DFT results

Crystal, Symmetry, Case, Method, Remark, Result
Si, -, "diffusion of interstitial zinc, diamond-cubic, q=+2", hybrid DFT (HSE06), -, 3D migration barrier 0.42 eV
ordered Si₀.₅Ge₀.₅, -, "diffusion of interstitial calcium, ordered zinc-blende, q=+2", RPA+ on r2SCAN's orbitals, -, 3D migration barrier 1.58 eV
FOY, -, "diffusion of interstitial hydrogen, rhombohedral, q=+1", CCSD(T) embedded in RPA+, this method missed its lab check, diffusion barrier in the (0 0 1) plane 0.42 eV
tetragonal HfO₄Si, I4₁/amd, "diffusion of interstitial germanium, zircon-type, q=+4", DFT (r2SCAN), "r2SCAN's barrier changed by +0.46 eV from the smaller supercell to the larger, so it may not be converged in the cell's size", ΔEm ([0 0 1] direction) 1.26 eV; 3D migration energy Em (upper bound) 2.31 eV
hexagonal CSi, P6₃mc, "diffusion of interstitial ruthenium, 4H, q=0", DFT (r2SCAN), -, migration energy in the (0 0 1) plane 1.57 eV; 3D migration energy Em (upper bound) 2.65 eV
GaAs, -, "V migration by the interstitial mechanism, zinc-blende, charge +2, unpaired electrons: 3", RPA+ on HSE06's orbitals, -, 3D migration barrier 1.47 eV